Formula & Symmetry & Method & Total magnetic moment [μB/formula unit] \\
\hline
GdPt2Sn & P63/mmc & PBE & 0.00 \\